We ran r²SCAN+rVV10 shifted to the HSE06 gap on KFr3Cl4 (Cmmm) and found that its refractive index at long wavelengths is 1.60, its electronic permittivity is 2.57, its refractive index at 589 nm is 1.62, its birefringence at long wavelengths is 0.001, its birefringence at 589 nm is 0.001 and its Abbe number is 47.
When K2CdC2O6 (R-3m) is calculated with r²SCAN shifted to the HSE06 gap, the refractive index at long wavelengths is 1.62, the electronic permittivity is 2.64, the refractive index at 589 nm is 1.64, the birefringence at long wavelengths is 0.148, the birefringence at 589 nm is 0.158 and the Abbe number is 59.
We ran r²SCAN+rVV10 shifted to the HSE06 gap on UTb2K2S6 (C2/m) and found that its refractive index at long wavelengths is 2.06, its electronic permittivity is 4.26, its refractive index at 589 nm is 2.14, its birefringence at long wavelengths is 0.158, its birefringence at 589 nm is 0.188 and its Abbe number is 19.
We ran r²SCAN shifted to the HSE06 gap on ZrCa2Si4O12 (P21/m) and found that its refractive index at long wavelengths is 1.64, its electronic permittivity is 2.69, its refractive index at 589 nm is 1.65, its birefringence at long wavelengths is 0.012, its birefringence at 589 nm is 0.013 and its Abbe number is 61. In experiments on ZrCa2Si4O12 (phase not stated), the refractive index is 1.653 (at 589 nm, least principal value).
When HgCo(CO3)2 (R-3) is calculated with r²SCAN+U shifted to the HSE06 gap, the refractive index at long wavelengths is 1.88, the electronic permittivity is 3.55, the refractive index at 589 nm is 1.92, the birefringence at long wavelengths is 0.226, the birefringence at 589 nm is 0.245 and the Abbe number is 29.
We ran r²SCAN+U shifted to the HSE06 gap on PbCoPuO6 (P-31c) and found that its refractive index at long wavelengths is 2.55, its electronic permittivity is 6.52, its refractive index at 589 nm is 2.87, its birefringence at long wavelengths is 0.119, its birefringence at 589 nm is 0.107 and its onset of direct absorption at 1 per μm is 2.40 eV.
We ran r²SCAN shifted to the HSE06 gap + SOC on Sr3Sc2Bi4 (C2/m) and found that its refractive index at long wavelengths is 3.57, its electronic permittivity is 12.7, its refractive index at 589 nm is 3.51, its birefringence at long wavelengths is 0.483, its birefringence at 589 nm is 0.484 and its onset of direct absorption at 1 per μm is 0.90 eV.
We ran r²SCAN shifted to the HSE06 gap on Zn2HgCs2H6 (P-1) and found that its refractive index at long wavelengths is 1.83, its electronic permittivity is 3.36, its refractive index at 589 nm is 1.90, its birefringence at long wavelengths is 0.067, its birefringence at 589 nm is 0.077 and its Abbe number is 16.
We ran r²SCAN+rVV10 shifted to the HSE06 gap on PdHg2Tl2Cl8 (C2/m) and found that its refractive index at long wavelengths is 2.03, its electronic permittivity is 4.12, its refractive index at 589 nm is 2.09, its birefringence at long wavelengths is 0.213, its birefringence at 589 nm is 0.237 and its Abbe number is 23.
We ran r²SCAN shifted to the HSE06 gap on Mg3La2SiP6 (Pnma) and found that its refractive index at long wavelengths is 3.40, its electronic permittivity is 11.6, its refractive index at 589 nm is 3.65, its birefringence at long wavelengths is 0.083, its birefringence at 589 nm is 0.332 and its onset of direct absorption at 1 per μm is 0.68 eV.
When spinel MnO2 is calculated with r²SCAN+U shifted to the HSE06 gap, the refractive index at long wavelengths is 2.47, the electronic permittivity is 6.12, the refractive index at 589 nm is 2.65, the Abbe number is 11, the onset of direct absorption at 1 per μm is 3.32 eV and the computed onset above band gap is 0.20 eV. As measured, MnO2 (phase not stated) has a refractive index of 2.25 (at 589 nm).
When ZrCdSr2S5 (Cmc21) is calculated with r²SCAN shifted to the HSE06 gap, the refractive index at long wavelengths is 2.46, the electronic permittivity is 6.03, the refractive index at 589 nm is 2.70, the birefringence at long wavelengths is 0.109, the birefringence at 589 nm is 0.248 and the onset of direct absorption at 1 per μm is 2.28 eV.